DFT results

crystal & symmetry & case & theory & remark & formation energy from the elements [eV atom⁻¹] & expt. \\
\hline
AlCr$_4$Mo & F$\bar{4}$3m & - & PET-OMat-S (machine-learned potential) & - & -0.05 & - \\
Al$_5$ZrY$_4$ & P4/mmm & - & DFT-r2SCAN & - & -0.43 & - \\
NbWTe4 & Cm, #8 & - & DFT (LDA) & - & -0.23 & - \\
LiKRbAs & P2$_1$/m & - & PET-OMat-S (machine-learned potential) & - & -0.44 & - \\
Mn$_4$As$_3$ & C2/m & - & DFT-r2SCAN & - & -0.41 & - \\
W2CoCu & Pmm2 & - & PET-OMat-S (machine-learned potential) & - & 0.22 & - \\
Au$_4$K$_2$AsPSe$_8$ & P222 & - & DFT-PBEsol & - & -0.28 & - \\
CaMn2PuO6 & Cm & - & r2SCAN+U & - & -2.71 & - \\
NiSbO2 & R-3m & - & r2SCAN+U & - & -0.98 & - \\
CrPb$_3$O$_6$ & Cmc2$_1$ & - & r2SCAN+rVV10 & - & -1.59 & - \\
Lu$_2$PoS$_2$ & Immm & - & r2SCAN+rVV10 & - & -1.94 & - \\
Ti3Al0.75Si0.25C2 & P63/mmc & random alloy & DFT-r2SCAN & - & -0.90 & - \\
CeNF & P4/nmm & - & DFT-r2SCAN & - & -2.84 & - \\
HfZrNi4B4 & Cmmm & - & DFT-HSE06 & - & -0.62 & - \\
UCu$_2$Ba$_2$S$_5$ & C2/m & - & DFT-r2SCAN & - & -1.71 & - \\
PtSn$_2$HfTe$_8$ & P2/m & - & DFT (LDA) & doubtful: it includes the strain energy of another functional's geometry & -0.27 & - \\
YLaSeP & R3m & - & DFT-r2SCAN & - & -2.09 & - \\
GaZnSr$_6$ & Cmmm & - & BEEF-vdW & - & -0.17 & - \\
ErHoK$_2$Te$_4$ & P2/m & - & r2SCAN+rVV10 & - & -1.64 & - \\
ErNaCs$_2$F$_6$ double perovskite & - & - & DFT-r2SCAN & - & -3.63 & - \\
Bi2MgSe4 & R-3m & - & r2SCAN+rVV10 & - & -0.72 & - \\
Ga$_4$CuAgPtNi & Pmm2 & - & DFT-r2SCAN & - & -0.15 & - \\
Sc$_5$Sb & Cmmm & - & optB88-vdW & doubtful: it includes the strain energy of another functional's geometry & -0.33 & - \\
Al$_9$Ir$_3$Y$_2$ & Cmcm & - & DFT-r2SCAN & - & -0.94 & - \\
Ga$_3$InN$_2$As$_2$ & R3m & - & optB86b-vdW & doubtful: it includes the strain energy of another functional's geometry & 0.03 & - \\
PbPd$_2$Ce$_2$ & P4/mbm & - & DFT-r2SCAN & - & -0.84 & - \\
Pt$_9$CrHf$_2$ & P4/mmm & - & DFT-r2SCAN & - & -0.87 & - \\
anhydrous magnesium sulfate & I4$_1$/a & - & DFT-r2SCAN & - & -1.99 & MgSO4 (phase not stated): formation enthalpy = -300.9 kcal/mol \\
AgB$_3$F$_{12}$ & R3c & - & DFT-r2SCAN & - & -2.48 & - \\
PtNi$_3$Y$_4$ & Pmm2 & - & DFT-r2SCAN & - & -0.61 & - \\
ZrCaNa$_2$Se$_4$ & P2/m & - & r2SCAN+rVV10 & - & -1.72 & - \\
Co$_{15}$Fe$_2$Zr$_2$ & R$\bar{3}$m & - & DFT-r2SCAN & - & -0.09 & - \\